DFT results

ZTO glass (Zn:Sn = 58:42) was studied in DFT-r2SCAN (remark: a learned potential made the glass), where its static dielectric constant equals 14.202.

germanium-arsenic-tellurium-selenium glass (24 at.% Ge, 31 at.% As, 8 at.% Te and 37 at.% Se) was studied in DFT-r2SCAN (remark: a learned potential made the glass), where its static dielectric constant equals 13.866.

Within DFT-r2SCAN, amorphous B63N20H17 at 2.378 g/cm³ (remark: a learned potential made the glass) is found to have a static dielectric constant of 9.406.

Within DFT-r2SCAN, Nb-Ti-Hf-Zr-O glass (cation ratio Nb:Ti:Hf:Zr = 60:19:13:8) (remark: a learned potential made the glass) is found to have a static dielectric constant of 22.251.

germanium-selenium glass (19 at.% Ge and 81 at.% Se) was studied in DFT-r2SCAN (remark: a learned potential made the glass), where its static dielectric constant equals 7.709.

Within DFT-r2SCAN, Hf-Ti-Ta-O glass (cation ratio Hf:Ti:Ta = 52:37:11) (remark: a learned potential made the glass) is found to have a static dielectric constant of 21.5.

Within DFT-r2SCAN, Si-Li-B-O glass (cation ratio Si:Li:B = 61:25:14) (remark: a learned potential made the glass) is found to have a static dielectric constant of 4.86.

Within DFT-r2SCAN, amorphous Si36Al32Ti25P7 oxide (remark: a learned potential made the glass) is found to have a static dielectric constant of 8.55.

amorphous Ga46Sn39Mg15 oxide was studied in DFT-r2SCAN (remark: a learned potential made the glass), where its static dielectric constant equals 12.086.

Within DFT-r2SCAN, (Al0.9Sc0.1)2O3 glass (remark: a learned potential made the glass) is found to have a static dielectric constant of 9.500.

Within DFT-r2SCAN, Hf/La-doped Al2O3 glass (18 cation % Hf and 6 cation % La) (remark: a learned potential made the glass) is found to have a static dielectric constant of 11.994.

germanium-tellurium-selenium glass (39 at.% Ge, 33 at.% Te and 28 at.% Se) was studied in DFT-r2SCAN (remark: a learned potential made the glass), where its static dielectric constant equals 19.979.

germanium-selenium-sulfur glass (11 at.% Ge, 81 at.% Se and 8 at.% S) was studied in DFT-r2SCAN (remark: a learned potential made the glass), where its static dielectric constant equals 7.357.

Sn-In-W-Zn-O glass (cation ratio Sn:In:W:Zn = 52:20:18:10) was studied in DFT-r2SCAN (remark: a learned potential made the glass), where its static dielectric constant equals 13.7.

Within DFT-r2SCAN, Y-doped SiO2 glass (12 cation % Y) (remark: a learned potential made the glass) is found to have a static dielectric constant of 5.159.

Within DFT-r2SCAN, germanium-antimony-tellurium-selenium glass (26 at.% Ge, 21 at.% Sb, 23 at.% Te and 30 at.% Se) (remark: a learned potential made the glass) is found to have a static dielectric constant of 24.927.

amorphous Hf51Ta49 oxide was studied in DFT-r2SCAN (remark: a learned potential made the glass), where its static dielectric constant equals 19.097.

Within DFT-r2SCAN, amorphous Si67Al33 oxide (remark: a learned potential made the glass) is found to have a static dielectric constant of 4.54.

Within DFT-r2SCAN, Hf34.1Mg2.6O48.8N14.6 glass (remark: a learned potential made the glass) is found to have a static dielectric constant of 21.760.

Si29.4B4.5Ba3.3O50.9N11.9 glass was studied in DFT-r2SCAN (remark: a learned potential made the glass), where its static dielectric constant equals 5.661.

Within DFT-r2SCAN, Si40.3Y2.1O5.2N52.4 glass (remark: a learned potential made the glass) is found to have a static dielectric constant of 9.182.

Within DFT-r2SCAN, Hf-Al-O glass (cation ratio Hf:Al = 62:38) (remark: a learned potential made the glass) is found to have a static dielectric constant of 16.605.

Within DFT-r2SCAN, (Ta0.76Nb0.24)2O5 glass (remark: a learned potential made the glass) is found to have a static dielectric constant of 21.219.

germanium-tellurium-sulfur glass (16 at.% Ge, 50 at.% Te and 34 at.% S) was studied in r2SCAN+rVV10 (remark: a learned potential made the glass; the alloy has partly unmixed), where its static dielectric constant equals 17.9.

Within DFT-r2SCAN, gallium-silicon-antimony-tellurium glass (27 at.% Ga, 19 at.% Si, 8 at.% Sb and 46 at.% Te) (remark: a learned potential made the glass) is found to have a static dielectric constant of 16.519.

Sr-Hf-Al-O glass (cation ratio Sr:Hf:Al = 36:35:29) was studied in DFT-r2SCAN (remark: a learned potential made the glass), where its static dielectric constant equals 12.515.

Within DFT-r2SCAN, (Hf0.51Ti0.49)O2 glass (remark: a learned potential made the glass) is found to have a static dielectric constant of 26.342.

Hf31Zr7.3O32.1N29.6 glass was studied in DFT-r2SCAN (remark: a learned potential made the glass), where its static dielectric constant equals 27.508.

Al-La-Si-Hf-O glass (cation ratio Al:La:Si:Hf = 52:20:20:8) was studied in DFT-r2SCAN (remark: a learned potential made the glass), where its static dielectric constant equals 10.6.

Within DFT-r2SCAN, In-Sn-Mg-Ge-O glass (cation ratio In:Sn:Mg:Ge = 41:30:17:12) (remark: a learned potential made the glass) is found to have a static dielectric constant of 15.326.

amorphous La60Al21Hf19 oxide was studied in DFT-r2SCAN (remark: a learned potential made the glass), where its static dielectric constant equals 22.045.

Within DFT-r2SCAN, amorphous Ge67Ta16Ti10Al7 oxide (remark: a learned potential made the glass) is found to have a static dielectric constant of 8.106.